Calculations on Al<sub>2</sub>O<sub>3</sub> covered by crystalline Mo<sub>3</sub>ZrC<sub>4</sub>, with 4.5 interfacial O atoms per nm² with r²SCAN with HSE06 band edges (remark: a learned potential made the glass; doubtful) yield a hole barrier of 3.863 eV.
With r²SCAN with HSE06 band edges, we obtain for Al<sub>2</sub>O<sub>3</sub> covered by PdSi (remark: a learned potential made the glass; doubtful) a hole barrier of 4.115 eV.
With r²SCAN with HSE06 band edges, we obtain for Mn3Hf on amorphous HfO2 (remark: a learned potential made the glass; doubtful) a hole barrier of 4.235 eV.
Calculations on a film of Sm<sub>0.6</sub>Lu<sub>0.4</sub>O<sub>1.09</sub>N<sub>0.27</sub> on 4H-SiC with r²SCAN with hybrid band edges (remark: a learned potential made the glass; 4f levels left out) yield a hole barrier of 0.696 eV.
With r²SCAN with hybrid band edges, we obtain for a film of Hf<sub>0.5</sub>Mg<sub>0.5</sub>O<sub>0.91</sub>N<sub>0.39</sub> on 4H-SiC (remark: a learned potential made the glass) a hole barrier of 1.153 eV.
With r²SCAN with HSE06 band edges, we obtain for ZrO<sub>2</sub> covered by crystalline Ru<sub>3</sub>Zr, with 7 interfacial O atoms per nm² (remark: a learned potential made the glass; doubtful) a hole barrier of 3.534 eV.
With r²SCAN with hybrid band edges, we obtain for a film of Zr<sub>0.9</sub>Dy<sub>0.1</sub>O<sub>1.95</sub> on GaN (remark: a learned potential made the glass; 4f levels left out) a hole barrier of 1.087 eV.
With r²SCAN with hybrid band edges, we obtain for a film of La<sub>0.6</sub>Mg<sub>0.4</sub>O<sub>0.79</sub>N<sub>0.34</sub> on GaN (remark: a learned potential made the glass) a hole barrier of -0.814 eV.
With r²SCAN with HSE06 band edges, we obtain for ZrO<sub>2</sub> covered by Pb<sub>3</sub>Co (remark: a learned potential made the glass; doubtful) a hole barrier of 3.645 eV.
Calculations on a Ti<sub>5</sub>Al<sub>2</sub>C<sub>3</sub>(0001) contact on Bi<sub>2</sub>Se<sub>3</sub>(0001) with r²SCAN+rVV10 with HSE06 band edges (remark: this method failed a lab check: a barrier's change between two metals on one substrate) yield a hole barrier of 0.46 eV.
Calculations on an Au(100) contact on Bi<sub>2</sub>In<sub>4</sub>S<sub>9</sub>(100) with r²SCAN+rVV10 with HSE06 band edges (remark: this method failed a lab check: a barrier's change between two metals on one substrate) yield a hole barrier of 1.83 eV.
With r²SCAN with HSE06 band edges, we obtain for Al<sub>2</sub>O<sub>3</sub> covered by crystalline Zr<sub>3</sub>AlN<sub>4</sub>, with 7 interfacial O atoms per nm² (remark: a learned potential made the glass; doubtful) a hole barrier of 3.806 eV.
With r²SCAN+rVV10 with HSE06 band edges, we obtain for a HfSi(001) contact on Ge<sub>4</sub>As<sub>2</sub>Te<sub>7</sub>(0001) (remark: this method failed a lab check: a barrier's change between two metals on one substrate) a hole barrier of 0.06 eV.
With r²SCAN with HSE06 band edges, we obtain for Pb on amorphous SiO2 (remark: a learned potential made the glass; doubtful) a hole barrier of 5.415 eV.
Calculations on a film of B<sub>0.3</sub>Al<sub>0.7</sub>N on GaN with r²SCAN with hybrid band edges (remark: a learned potential made the glass) yield a hole barrier of -0.141 eV.
With r²SCAN with HSE06 band edges, we obtain for Al<sub>2</sub>O<sub>3</sub> covered by Sb<sub>3</sub>Si (remark: a learned potential made the glass; doubtful) a hole barrier of 3.811 eV.
With r²SCAN with HSE06 band edges, we obtain for crystalline TaAlN2 on amorphous Al2O3 with 2 O/nm² between them (remark: a learned potential made the glass; doubtful) a hole barrier of 4.149 eV.
Calculations on ZrO<sub>2</sub> covered by Ta<sub>3</sub>Si with r²SCAN with HSE06 band edges (remark: a learned potential made the glass; doubtful) yield a hole barrier of 3.87 eV.
Calculations on a film of Hf<sub>0.7</sub>Si<sub>0.3</sub>O<sub>1.71</sub>N<sub>0.19</sub> on 4H-SiC with r²SCAN with hybrid band edges (remark: a learned potential made the glass) yield a hole barrier of 1.775 eV.
With r²SCAN with hybrid band edges, we obtain for a film of Si<sub>0.8</sub>Al<sub>0.2</sub>N<sub>1.27</sub> on 4H-SiC (remark: a learned potential made the glass) a hole barrier of 0.589 eV.
With r²SCAN with HSE06 band edges, we obtain for HfO<sub>2</sub> covered by crystalline NbTiC<sub>2</sub>, with 4.5 interfacial O atoms per nm² (remark: a learned potential made the glass; doubtful) a hole barrier of 4.123 eV.
With r²SCAN with HSE06 band edges, we obtain for ZrO<sub>2</sub> covered by Sr<sub>3</sub>Ni (remark: a learned potential made the glass; doubtful) a hole barrier of 4.373 eV.
With r²SCAN with HSE06 band edges, we obtain for HfSiO<sub>4</sub> covered by IrZn (remark: a learned potential made the glass; doubtful) a hole barrier of 4.525 eV.
Calculations on Re3Hf on amorphous ZrO2 with r²SCAN with HSE06 band edges (remark: a learned potential made the glass; doubtful) yield a hole barrier of 4.038 eV.